First-principles data

formula & space group & method & result \\
\hline
elpasolite Cs2LiYCl6 & Fm-3m & HSE06 & volume of the unit cell (40 atoms) 1174 Å³ \\
Mg2 O8 Ru3 & C2/m, monoclinic & r2SCAN & unit cell volume 283.1 Å³; number of atoms in the cell 26 \\
Ce2 In1 Pt2 & P4/mbm, tetragonal & PBEsol & volume of the unit cell (10 atoms) 222.1 Å³; volume per atom 22.21 Å³ \\
Pb3 Se1 Te2 & P-3m1, trigonal & optB88-vdW & cell volume V (6 atoms) 199.8 Å³ \\
Ag1 Cu4 Pt1 & C2/m, monoclinic & r2SCAN & cell volume V (12 atoms) 157.8 Å³ \\
Cu2 Si2 Zr1 & P4/nmm, tetragonal & r2SCAN & cell volume V (Z = 2) 143.2 Å³; volume per atom 14.32 Å³ \\
Cu3 Hf1 I1 Te3 & R3m, rhombohedral & r2SCAN+rVV10 & unit cell volume (hexagonal axes) 647.8 Å³; number of atoms in the cell 24 \\
As2 Pt1 Y2 & P6_3/mmc, hexagonal & r2SCAN & unit-cell volume (10 atoms) 222.7 Å³; volume per atom 22.27 Å³ \\
Ag2 Cu1 Sn3 & R-3c, rhombohedral & WC & unit cell volume (hexagonal axes, 36 atoms) 771.5 Å³ \\
Mo1 Ta1 W2 & P2/m, monoclinic & EAM (force field) & cell volume (4 atoms) 65.11 Å³ \\
CaTe & P63/mmc & r2SCAN-L & volume of the unit cell (Z = 2) 129.4 Å³ \\
Ca1 La9 Y2 & P4/mmm, tetragonal & r2SCAN & cell volume 461.9 Å³; number of atoms in the cell 12 \\
Mg1 N1 Y3 & Pm-3m, cubic & PBEsol & unit cell volume 112.1 Å³; number of atoms in the cell 5 \\
Mo3Sb7 & Im-3m & PET-OMAD-S (machine-learned potential) & unit cell volume 859.0 Å³; number of atoms in the cell 40; volume per atom 21.48 Å³ \\
B1 PbSe & - & GFN1-xTB (tight binding) & unit cell volume 207.8 Å³; number of atoms in the cell 8; volume per atom 25.98 Å³ \\
Ge1 O2 & I4_1/amd, tetragonal & PET-OMat-S (machine-learned potential) & unit cell volume (Z = 4) 130.1 Å³; volume per atom 10.84 Å³ \\
Ga1 Mn2 Na1 O4 & I-4, tetragonal & r2SCAN & unit cell volume (Z = 2) 206.7 Å³ \\
Al1 Co6 Ta1 & P4/mmm, tetragonal & SevenNet-l3i5 (machine-learned potential) & volume of the conventional unit cell (Z = 1) 94.21 Å³ \\
Ir2 S4 Zn1 & Fd-3m, cubic & PET-OMAD-S (machine-learned potential) & unit cell volume (56 atoms) 978.5 Å³ \\
Ba24 Ca1 O32 Sr7 & R3m, rhombohedral & r2SCAN0 & volume of the conventional unit cell (hexagonal axes, Z = 3) 3863 Å³; volume per atom 20.12 Å³ \\
ordered In0.375Ga0.625P & P3m1, trigonal & r2SCAN & volume of the unit cell 356.4 Å³; number of atoms in the cell 16 \\
O4 Ti1 W1 & Cmmm, orthorhombic & revPBE & cell volume V (Z = 2) 134.8 Å³ \\
Al1 N2 Sc1 & Pna2_1, orthorhombic & RPBE & volume of the conventional unit cell 201.1 Å³; number of formula units Z 4 \\
Al2 Fe3 Ga1 & Pmmm, orthorhombic & r2SCAN & cell volume V 75.78 Å³; number of formula units Z 1 \\